Formula & Space group & System & Method & Remark & Result & experimental value \\
\hline
Ca$_{3}$N$_{6}$Ti$_{2}$V & P$\bar{1}$ & - & r2SCAN & - & G 59 GPa; elastic modulus (E) 154 GPa & - \\
non-crystalline Si$_{30.2}$Y$_{10.6}$O$_{24.9}$N$_{34.3}$ & - & - & r²SCAN+rVV10 & a learned potential made the glass & glass-limit thermal conductivity at 300 K from Cahill's formula 1.3 W/(m K); high-temperature k$_{min}$ from the Cahill model 1.6 W/(m K); compressional wave velocity 7.15 km s⁻¹; transverse sound velocity 4.03 km s⁻¹ & - \\
NbTi & P$\bar{6}$m2 & (3,3) superlattice & r2SCAN & - & volume 17.9 Å^3/atom & - \\
CdSb$_{2}$ & Pna2$_{1}$ & - & r²SCAN and r²SCAN+rVV10 & - & largest electro-optic tensor element r$_{ij}$ 2.93 pm/V; (n³r)_max 127 pm/V; maximum n³r/ε with ε along the applied field 9.32 pm/V & - \\
plumboselite (O$_{5}$Pb$_{3}$Se) & - & substitutional Sb on the Se site (SbSe), substituted fraction x = 1/4 & r2SCAN & - & total magnetic moment per cell 1 μ_B; largest on-site spin moment 0.196 μ_B & - \\
B$_{2}$H$_{2}$In$_{2}$O$_{18}$P$_{4}$Rb$_{2}$ & P$\bar{1}$ & - & r2SCAN & - & highest LO frequency of the IR-active modes 3675 cm⁻¹ & - \\
4H-silver(10$\bar{1}$1) & - & Ag-terminated, with Ag and Ag beneath & r2SCAN & - & γ$_{avg}$ 0.98 J m-2; mean surface stress (f$_{xx}$ + f$_{yy}$)/2 (tension positive) 1.0 N/m & Ag (Fm-3m): mean surface energy 1.14 J/m² (crystal-vapour) \\
Bi$_{2}$FeO$_{8}$Sb(001) & Cmmm & terminated by half a layer of FeO$_{2}$, with Bi beneath & r2SCAN & - & directionally averaged tensile surface stress 0.4 N/m & - \\
AgBa$_{2}$Pt$_{4}$Zn$_{3}$ & P$\bar{4}$m2 & - & r2SCAN & - & Drude plasma frequency 3.62 eV; √⟨v_F²⟩ 7.06 ×10⁵ m/s; λ × ρ$_{0}$ 28.6 ×10⁻¹⁶ Ω m²; lowest plasma frequency ω$_{p}$ 2.76 eV; largest principal plasma frequency 3.98 eV; resistivity scaling figure of merit ρλ for the best axis 24.3 ×10⁻¹⁶ Ω m² & - \\
BaMgZn2F8 & P-1 & - & r2SCAN & - & stiffness coefficient c$_{11}$ 82.6 GPa; stiffness coefficient c$_{12}$ 46.0 GPa; stiffness coefficient c$_{13}$ 46.0 GPa; stiffness coefficient c$_{22}$ 90.7 GPa; stiffness coefficient c$_{23}$ 43.6 GPa; stiffness coefficient c$_{33}$ 95.2 GPa & - \\
CaPd$_{4}$Sn$_{6}$ & I$\bar{4}$2m & - & r2SCAN & - & CIELAB lightness L* 80; CIELAB a* 1; yellowness (b*) 0.00; CIELAB chroma 1 & - \\
Au$_{5}$Sr$_{2}$Zn$_{5}$(111) & Pmmm & - & r2SCAN & - & surface energy γ 0.90 J m-2 & - \\